DFT results

| crystal | symmetry | functional | N(E) within ~0.2 eV of E_F [states/eV per atom] | average band velocity magnitude at E_F [10⁵ m/s] |
|---|---|---|---|---|
| Rb | Im-3m | PBEsol | 0.892 | 7.308 |
| Zr2CP | P-3m1 | LDA | 0.575 | 3.243 |